First-principles data

r2SCAN+rVV10 gives Cu2HgSnTeSe3 in Cm, No. 8 an average second-order on-site IFC of Cu atoms of 63 N/m, an average second-order on-site IFC of Hg atoms of 65 N/m, an average second-order on-site IFC of Sn atoms of 161 N/m, an average second-order on-site IFC of Te atoms of 127 N/m and an average second-order on-site IFC of Se atoms of 120 N/m.
r2SCAN meta-GGA predicts that Y6IrO12 in R-3 has an average second-order on-site IFC of Y atoms of 234 N/m, an average second-order on-site IFC of Ir atoms of 683 N/m and an average second-order on-site IFC of O atoms of 185 N/m.
r2SCAN+U predicts that VO in Pmmn, No. 59 has an average second-order on-site IFC of V atoms of 226 N/m and an average second-order on-site IFC of O atoms of 186 N/m.
r2SCAN+rVV10 gives Ba2Ca2As2O in I4/mmm, No. 139 an average second-order on-site IFC of Ba atoms of 66 N/m, an average second-order on-site IFC of Ca atoms of 99 N/m, an average second-order on-site IFC of As atoms of 71 N/m and an average second-order on-site IFC of O atoms of 101 N/m.
r2SCAN+rVV10 gives YbOBr in P4/nmm an average second-order on-site IFC of Yb atoms of 206 N/m, an average second-order on-site IFC of O atoms of 204 N/m and an average second-order on-site IFC of Br atoms of 52 N/m.
r2SCAN meta-GGA gives Cu2MgSiSe4 in I-42m, No. 121 an average second-order on-site IFC of Cu atoms of 62 N/m, an average second-order on-site IFC of Mg atoms of 87 N/m, an average second-order on-site IFC of Si atoms of 225 N/m and an average second-order on-site IFC of Se atoms of 145 N/m.
r2SCAN meta-GGA gives TlSrVO4 in P2_12_12_1, No. 19 an average second-order on-site IFC of Tl atoms of 48 N/m, an average second-order on-site IFC of Sr atoms of 90 N/m, an average second-order on-site IFC of V atoms of 781 N/m and an average second-order on-site IFC of O atoms of 209 N/m.
r2SCAN meta-GGA gives K3GaO3 in C2/m an average second-order on-site IFC of K atoms of 48 N/m, an average second-order on-site IFC of Ga atoms of 359 N/m and an average second-order on-site IFC of O atoms of 154 N/m.
r2SCAN+U predicts that Zn2Fe3RhO8 in R-3m has an average second-order on-site IFC of Zn atoms of 159 N/m, an average second-order on-site IFC of Fe atoms of 240 N/m, an average second-order on-site IFC of Rh atoms of 495 N/m and an average second-order on-site IFC of O atoms of 213 N/m.
r2SCAN meta-GGA gives Cu2MgSiS4 in I-42m, No. 121 an average second-order on-site IFC of Cu atoms of 64 N/m, an average second-order on-site IFC of Mg atoms of 102 N/m, an average second-order on-site IFC of Si atoms of 286 N/m and an average second-order on-site IFC of S atoms of 171 N/m.
r2SCAN meta-GGA gives filled skutterudite CeFe4P12 an average second-order on-site IFC of Ce atoms of 121 N/m, an average second-order on-site IFC of Fe atoms of 335 N/m and an average second-order on-site IFC of P atoms of 214 N/m.
r2SCAN meta-GGA gives GaO in Immm an average second-order on-site IFC of Ga atoms of 229 N/m and an average second-order on-site IFC of O atoms of 204 N/m.
r2SCAN meta-GGA predicts that smithsonite (ZnCO3) has an average second-order on-site IFC of Zn atoms of 128 N/m, an average second-order on-site IFC of C atoms of 900 N/m and an average second-order on-site IFC of O atoms of 408 N/m.
r2SCAN+rVV10 gives Ca4As2Se in Fd-3m, No. 227 an average second-order on-site IFC of Ca atoms of 79 N/m, an average second-order on-site IFC of As atoms of 104 N/m and an average second-order on-site IFC of Se atoms of 61 N/m.
r2SCAN+rVV10 gives ZnBeTe2 in Pmn2_1, No. 31 an average second-order on-site IFC of Zn atoms of 96 N/m, an average second-order on-site IFC of Be atoms of 97 N/m and an average second-order on-site IFC of Te atoms of 137 N/m.
r2SCAN+rVV10 gives CrGeTe3 in R-3 an average second-order on-site IFC of Cr atoms of 129 N/m, an average second-order on-site IFC of Ge atoms of 187 N/m and an average second-order on-site IFC of Te atoms of 104 N/m.
r2SCAN+U predicts that Sr2VO4 in P2_1/c, No. 14 has an average second-order on-site IFC of Sr atoms of 112 N/m, an average second-order on-site IFC of V atoms of 502 N/m and an average second-order on-site IFC of O atoms of 176 N/m.
r2SCAN meta-GGA gives Na5Eu4Si4O16F in I-4 an average second-order on-site IFC of Na atoms of 36 N/m, an average second-order on-site IFC of Eu atoms of 229 N/m, an average second-order on-site IFC of Si atoms of 732 N/m, an average second-order on-site IFC of O atoms of 261 N/m and an average second-order on-site IFC of F atoms of 75 N/m.
r2SCAN meta-GGA gives RbAg3S2 in C2/m an average second-order on-site IFC of Rb atoms of 26 N/m, an average second-order on-site IFC of Ag atoms of 52 N/m and an average second-order on-site IFC of S atoms of 83 N/m.
r2SCAN meta-GGA gives YAg2InO4 in P-3m1 an average second-order on-site IFC of Ag atoms of 127 N/m, an average second-order on-site IFC of Y atoms of 260 N/m, an average second-order on-site IFC of In atoms of 224 N/m and an average second-order on-site IFC of O atoms of 180 N/m.
r2SCAN+rVV10 gives CuC10N4H4S4Cl2 in P-1, No. 2 an average second-order on-site IFC of Cu atoms of 140 N/m, an average second-order on-site IFC of C atoms of 695 N/m, an average second-order on-site IFC of N atoms of 589 N/m, an average second-order on-site IFC of H atoms of 232 N/m, an average second-order on-site IFC of S atoms of 300 N/m and an average second-order on-site IFC of Cl atoms of 69 N/m.